[PET-OMAD-S (machine-learned potential)] TiRhAs (F-43m): lowest optical-branch frequency at the BZ center (negative for an imaginary mode) = 213.0 cm⁻¹, average linear thermal expansion coefficient at room temperature = 7.385 10⁻⁶/K, Grüneisen γ(300 K) = 1.604, isobaric heat capacity Cp at room temperature = 69.78 J/(mol K), S_298.15 = 86.76 J/(mol K)
[r2SCAN] RbAm2F8 (C2/m): energy above the ground-state hull = 0.0 meV atom⁻¹, cohesion energy = 4.82 eV per atom, density of states at the Fermi level = 0.70 per eV per atom, band-structure Sommerfeld coefficient γ_band = 18.0 mJ/(mol K²), ρ_calc = 7.00 g cm⁻³, E_form (SOC) = -3.749 eV per atom
[r2SCAN] La7Sb (Fm-3m): energy above the ground-state hull = 83 meV atom⁻¹, cohesion energy = 4.08 eV per atom, density of states at the Fermi level = 0.97 per eV per atom, band-structure Sommerfeld coefficient γ_band = 18.24 mJ/(mol K²), ρ_calc = 6.81 g cm⁻³, E_form (SOC) = -0.322 eV per atom
[r2SCAN+rVV10] amorphous Si50La39P11 oxide (remark: a learned potential made the glass): vibrational entropy at room temperature = 2.23 k_B per atom, zero-point vibrational energy (ZPVE) = 86.2 meV atom⁻¹
[r2SCAN] LaZn2Sn2 (I4/mmm): energy above the ground-state hull = 53 meV atom⁻¹, cohesion energy = 3.12 eV per atom, density of states at the Fermi level = 0.24 per eV per atom, band-structure Sommerfeld coefficient γ_band = 2.85 mJ/(mol K²), ρ_calc = 7.16 g cm⁻³, E_form (SOC) = -0.438 eV per atom
[r2SCAN+rVV10] Ba2MgBi2 (Cmc21): entropy of lattice vibrations at 50 K = 52.5 J/(mol K), entropy of lattice vibrations at 100 K = 115.0 J/(mol K), entropy of lattice vibrations at 200 K = 193.0 J/(mol K), entropy of lattice vibrations at 298 K = 241.0 J/(mol K), entropy of lattice vibrations at 600 K = 327.0 J/(mol K), entropy of lattice vibrations at 1000 K = 390.5 J/(mol K)
[r2SCAN+rVV10] SnBiSb (P3m1): energy above the ground-state hull = 64 meV atom⁻¹, cohesion energy = 2.88 eV per atom, density of states at the Fermi level = 0.53 per eV per atom, band-structure Sommerfeld coefficient γ_band = 3.72 mJ/(mol K²), ρ_calc = 8.23 g cm⁻³, E_form (SOC) = 0.055 eV per atom
[r2SCAN] Ca4Ag3Al (Pmm2): energy above the ground-state hull = 32 meV atom⁻¹, cohesion energy = 2.84 eV per atom, density of states at the Fermi level = 0.65 per eV per atom, band-structure Sommerfeld coefficient γ_band = 12.32 mJ/(mol K²), ρ_calc = 3.92 g cm⁻³
[PBEsol+DMFT] Ru3CoAgAl4 (Fmm2), (001) biaxial strain, ε = +2.4%: γ = 47.115 mJ/(mol K²)
[r2SCAN] Hf3TaB4 (Pm): energy above the ground-state hull = 12 meV atom⁻¹, cohesion energy = 7.29 eV per atom, density of states at the Fermi level = 0.34 per eV per atom, band-structure Sommerfeld coefficient γ_band = 6.48 mJ/(mol K²), ρ_calc = 12.68 g cm⁻³, E_form (SOC) = -0.813 eV per atom
[r2SCAN] Na2CrHfS4 (P2/m): energy above the ground-state hull = 33 meV atom⁻¹, cohesion energy = 4.46 eV per atom, density of states at the Fermi level = 0.28 per eV per atom, band-structure Sommerfeld coefficient γ_band = 5.20 mJ/(mol K²), ρ_calc = 4.27 g cm⁻³, E_form (SOC) = -1.482 eV per atom
[r2SCAN] Rb3Na2GaF9 (P-3m1): energy above the ground-state hull = 36 meV atom⁻¹, cohesion energy = 3.84 eV per atom, density of states at the Fermi level = 0.26 per eV per atom, band-structure Sommerfeld coefficient γ_band = 9.3 mJ/(mol K²), ρ_calc = 3.94 g cm⁻³
[PBEsol] MgRh2Al (P4/mmm): S_298.15 = 104.64 J/(mol K)
[harmonic phonons (r2SCAN, with PBEsol+U's Born charges)] Cu2NiSnO4 (P2/m): vibrational entropy S_vib at 298 K (r2SCAN) = 176.8 J/(mol K), CV(298 K) from r2SCAN harmonic phonons = 156.0 J/(mol K), highest Γ-point phonon frequency without LO-TO splitting (r2SCAN) = 694 cm⁻¹, frequency of the most unstable phonon mode from r2SCAN (negative, or 0 if all modes are stable) = 0 cm⁻¹, min ω_opt(Γ) (r2SCAN, < 0 if imaginary) = 57 cm⁻¹, phonon DOS centroid (r2SCAN) = 332 cm⁻¹
[PET-OMAD-S (machine-learned potential)] CdSnPSb (I212121): lowest optical-branch frequency at the BZ center (negative for an imaginary mode) = 42.91 cm⁻¹, average linear thermal expansion coefficient at room temperature = 1.419 10⁻⁶/K, Grüneisen γ(300 K) = 0.156, isobaric heat capacity Cp at room temperature = 94.28 J/(mol K), S_298.15 = 160.04 J/(mol K)
[harmonic phonons (r2SCAN, with PBEsol+U's Born charges)] Li2Ni9Si3O16 (Cm): band-edge frequency ratio f_upper/f_lower of the first phononic bandgap calculated with r2SCAN (1 if no gap exists) = 1.09, zero-point energy (r2SCAN) = 75.2 meV atom⁻¹, vibrational entropy S_vib at 298 K (r2SCAN) = 462 J/(mol K), CV(298 K) from r2SCAN harmonic phonons = 543 J/(mol K)